Calculated properties

We ran PBEsol on Ti6SiGe5 [C2, monoclinic] and found that its unit cell volume (Z = 2) is 370.7 Å³.
We ran PBE on NiPdGe2 [Pmn21, orthorhombic] and found that its cell volume V (Z = 2) is 121.7 Å³ and its volume per atom is 15.21 Å³.
When AlLa2BN4 [I-4, tetragonal] is calculated with HSE06, the cell volume V (16 atoms) is 197.3 Å³.
We ran MACE-MPA-0+D3(BJ) (machine-learned potential) on AlCr2LaO6 [R3, rhombohedral] (remark: not the ground state) and found that its cell volume V (hexagonal axes) is 330.7 Å³ and its number of formula units Z is 3.